Simulation summary

Calculations on GdRhGa (#12) with PBEsol+DMFT yield a coefficient of the T-linear term in the electronic heat capacity of 3.954 mJ/(mol K²).
With r2SCAN, we obtain for NbPd9Cu2 (P4/mmm) an energy above the convex hull of 47 meV/atom, a cohesive energy per atom of 4.46 eV per atom, a DOS at the Fermi level of 0.93 per eV per atom, a Sommerfeld parameter γ from the bare DOS at EF of 26.3 mJ/(mol K²) and a calculated density of 11.18 g/cc.
With r2SCAN+rVV10, we obtain for alpha-PtO₂ (#164) a phonon contribution to the entropy (T = 50 K) of 3.9 J/(mol K), a phonon contribution to the entropy (T = 100 K) of 12.0 J/(mol K), a phonon contribution to the entropy (T = 200 K) of 29.7 J/(mol K), a phonon contribution to the entropy (T = 298 K) of 47.4 J/(mol K), a phonon contribution to the entropy (T = 600 K) of 90.0 J/(mol K) and a phonon contribution to the entropy (T = 1000 K) of 125.7 J/(mol K).
Calculations on Y3Ir2 (R-3c) with r2SCAN yield an energy above the convex hull of 113 meV/atom, a cohesive energy per atom of 6.05 eV per atom, a DOS at the Fermi level of 0.50 per eV per atom, a Sommerfeld parameter γ from the bare DOS at EF of 5.90 mJ/(mol K²), a calculated density of 8.37 g/cc and a ΔHf (incl. SOC) of -0.696 eV per atom.
With r2SCAN, harmonic, we obtain for ScTi₂N₃ (#164) an edge wavenumber ratio ν_high/ν_low for the first gap in the r2SCAN lattice vibration spectrum (1 in the absence of a gap) of 1.16, a vibrational zero-point energy at the r²SCAN level of 74.0 meV/atom and a phonon entropy at 298 K calculated with r2SCAN of 87.0 J/(mol K).
In the lab, ThB6 (Pm-3m) shows a Sommerfeld coefficient of 4.802 mJ/(mol K²). With r2SCAN with the coupling to phonons, we obtain for ThB6 (Pm-3m) a linear specific heat coefficient at the r2SCAN level of 4.66 mJ/(mol K²).
With r2SCAN, we obtain for Mn6AlGe (P4/mmm) a cohesive energy per atom of 3.52 eV per atom, a DOS at the Fermi level of 0.49 per eV per atom, a Sommerfeld parameter γ from the bare DOS at EF of 9.20 mJ/(mol K²) and a calculated density of 6.39 g/cc.
With r2SCAN, we obtain for Nb4Ir5Zn (P4/mmm) an energy above the convex hull of 47 meV/atom, a cohesive energy per atom of 6.82 eV per atom, a DOS at the Fermi level of 0.71 per eV per atom, a Sommerfeld parameter γ from the bare DOS at EF of 16.7 mJ/(mol K²), a calculated density of 15.06 g/cc and a ΔHf (incl. SOC) of -0.527 eV per atom.
Calculations on V₅P₃ (#193) with r2SCAN yield an energy above the convex hull of 63 meV/atom, a cohesive energy per atom of 5.04 eV per atom, a DOS at the Fermi level of 0.78 per eV per atom, a Sommerfeld parameter γ from the bare DOS at EF of 14.72 mJ/(mol K²) and a calculated density of 5.81 g/cc.
With r2SCAN, we obtain for CoAgSn₄ (#15) an energy above the convex hull of 149 meV/atom, a cohesive energy per atom of 3.29 eV per atom, a DOS at the Fermi level of 0.46 per eV per atom, a Sommerfeld parameter γ from the bare DOS at EF of 6.48 mJ/(mol K²), a calculated density of 7.62 g/cc and a ΔHf (incl. SOC) of 0.152 eV per atom.
With r2SCAN, we obtain for Cu₂InAlS₄ (#121) a heat capacity at 50 K and constant volume of 51.2 J/(mol K), a heat capacity at 100 K and constant volume of 101.6 J/(mol K), a heat capacity at 200 K and constant volume of 157.6 J/(mol K), a heat capacity at 298 K and constant volume of 177.6 J/(mol K), a heat capacity at 600 K and constant volume of 193.6 J/(mol K) and a heat capacity at 1000 K and constant volume of 197.6 J/(mol K).
With PBEsol+DMFT, we obtain for W₄Mn₃Cr₅Ge₂Si₂ (#42) a coefficient of the T-linear term in the electronic heat capacity of 110.32 mJ/(mol K²).
With r2SCAN, we obtain for Pd₂B (#58) an isobaric heat capacity at 300 K of 65.1 J/(mol K), a gravimetric heat capacity (T = 300 K) of 0.291 J/g·K and an electronic specific heat Cel of 0.6 J/(mol K).
Calculations on CoPtNiAl₃ (#99) with PBEsol+DMFT yield a coefficient of the T-linear term in the electronic heat capacity of 6.234 mJ/(mol K²).
Calculations on ScIn₂AlO₆ (#146) with r2SCAN yield a phonon contribution to the entropy (T = 50 K) of 8 J/(mol K), a phonon contribution to the entropy (T = 100 K) of 35 J/(mol K), a phonon contribution to the entropy (T = 200 K) of 106 J/(mol K), a phonon contribution to the entropy (T = 298 K) of 172 J/(mol K), a phonon contribution to the entropy (T = 600 K) of 321 J/(mol K) and a phonon contribution to the entropy (T = 1000 K) of 442 J/(mol K).
With r2SCAN, we obtain for ScTi₃Ir₄ (#123) an energy above the convex hull of 47 meV/atom, a cohesive energy per atom of 6.77 eV per atom, a DOS at the Fermi level of 0.85 per eV per atom, a Sommerfeld parameter γ from the bare DOS at EF of 16.00 mJ/(mol K²), a calculated density of 12.96 g/cc and a ΔHf (incl. SOC) of -0.943 eV per atom.
With PBEsol+DMFT, we obtain for ScIrCoSi (#216) a coefficient of the T-linear term in the electronic heat capacity of 26.284 mJ/(mol K²).
Calculations on SrIrRhO₆ (#162) with PBEsol+DMFT yield a coefficient of the T-linear term in the electronic heat capacity of 22.887 mJ/(mol K²).
Calculations on YBiCu₂O₂S₂ (#99) with r2SCAN yield a phonon contribution to the entropy (T = 50 K) of 32.8 J/(mol K), a phonon contribution to the entropy (T = 100 K) of 90.4 J/(mol K), a phonon contribution to the entropy (T = 200 K) of 184.8 J/(mol K), a phonon contribution to the entropy (T = 298 K) of 252.0 J/(mol K), a phonon contribution to the entropy (T = 600 K) of 383.2 J/(mol K) and a phonon contribution to the entropy (T = 1000 K) of 483.2 J/(mol K).
With r2SCAN, we obtain for Ti₃Al₅ (#123) an energy above the convex hull of 31 meV/atom, a cohesive energy per atom of 4.43 eV per atom, a DOS at the Fermi level of 0.61 per eV per atom, a Sommerfeld parameter γ from the bare DOS at EF of 11.52 mJ/(mol K²) and a calculated density of 3.65 g/cc.
Calculations on Mg₄NiPtS₈ (#12) with PBEsol+DMFT yield a coefficient of the T-linear term in the electronic heat capacity of 9.44 mJ/(mol K²).
With r2SCAN+rVV10, we obtain for amorphous S₃₂Sb₄₀Se₂₈ (remark: a learned potential made the glass) a vibrational entropy at 300 K of 4.92 k_B per atom and a zero-point energy (ZPE) of 27.1 meV/atom.
Calculations on Mg₂CuIn (#194) with r2SCAN yield an energy above the convex hull of 42 meV/atom, a cohesive energy per atom of 2.52 eV per atom, a DOS at the Fermi level of 0.26 per eV per atom, a Sommerfeld parameter γ from the bare DOS at EF of 2.48 mJ/(mol K²) and a calculated density of 4.92 g/cc.
Calculations on AgAu₄Zn₇ (#2) with r2SCAN yield an energy above the convex hull of 62 meV/atom, a cohesive energy per atom of 2.37 eV per atom, a DOS at the Fermi level of 0.22 per eV per atom, a Sommerfeld parameter γ from the bare DOS at EF of 6.4 mJ/(mol K²), a calculated density of 11.54 g/cc and a ΔHf (incl. SOC) of -0.139 eV per atom.
Calculations on RbV₂Br₈ (#2) with r2SCAN+U+rVV10 yield an energy above the convex hull of 108 meV/atom, a DOS at the Fermi level of 0.46 per eV per atom, a Sommerfeld parameter γ from the bare DOS at EF of 11.9 mJ/(mol K²) and a calculated density of 3.53 g/cc.
Calculations on RhCuB (#43) with r2SCAN yield an energy above the convex hull of 55 meV/atom, a cohesive energy per atom of 5.41 eV per atom, a DOS at the Fermi level of 0.23 per eV per atom, a Sommerfeld parameter γ from the bare DOS at EF of 1.62 mJ/(mol K²) and a calculated density of 8.66 g/cc.
With r2SCAN, we obtain for Fe₆Pd₁₂Au (#148) an energy above the convex hull of 40 meV/atom, a cohesive energy per atom of 4.36 eV per atom, a DOS at the Fermi level of 0.61 per eV per atom, a Sommerfeld parameter γ from the bare DOS at EF of 27.4 mJ/(mol K²), a calculated density of 10.98 g/cc and a ΔHf (incl. SOC) of -0.121 eV per atom.
With r2SCAN, we obtain for Th₂Au₃Ga (#25) an energy above the convex hull of 9 meV/atom, a cohesive energy per atom of 4.93 eV per atom, a DOS at the Fermi level of 0.58 per eV per atom, a Sommerfeld parameter γ from the bare DOS at EF of 8.28 mJ/(mol K²), a calculated density of 13.73 g/cc and a ΔHf (incl. SOC) of -0.803 eV per atom.
Calculations on Sr3AcFe2O8 (Amm2) with r2SCAN+U yield a heat capacity at 50 K and constant volume of 53 J/(mol K), a heat capacity at 100 K and constant volume of 143 J/(mol K), a heat capacity at 200 K and constant volume of 251 J/(mol K), a heat capacity at 298 K and constant volume of 295 J/(mol K), a heat capacity at 600 K and constant volume of 333 J/(mol K) and a heat capacity at 1000 K and constant volume of 343 J/(mol K).
Calculations on CuInTiSe₃ (#11) with r2SCAN yield an energy above the convex hull of 70 meV/atom, a cohesive energy per atom of 3.90 eV per atom, a DOS at the Fermi level of 0.04 per eV per atom, a Sommerfeld parameter γ from the bare DOS at EF of 0.60 mJ/(mol K²) and a calculated density of 5.69 g/cc.
Calculations on BaY₂Se₄ (#62) with r2SCAN+rVV10, harmonic yield an upper limit of the phonon spectrum calculated with vdW-corrected r²SCAN of 247 cm⁻¹, a phonon entropy at 298 K calculated with r2SCAN of 273.7 J/(mol K) and a largest imaginary phonon frequency (r2SCAN, given as negative, 0 if none) of 0 cm⁻¹.
Calculations on CaZnZr₂N₄ (#63) with r2SCAN yield a phonon contribution to the entropy (T = 50 K) of 11.2 J/(mol K), a phonon contribution to the entropy (T = 100 K) of 41.6 J/(mol K), a phonon contribution to the entropy (T = 200 K) of 109.6 J/(mol K), a phonon contribution to the entropy (T = 298 K) of 166.4 J/(mol K), a phonon contribution to the entropy (T = 600 K) of 288.8 J/(mol K) and a phonon contribution to the entropy (T = 1000 K) of 386.4 J/(mol K).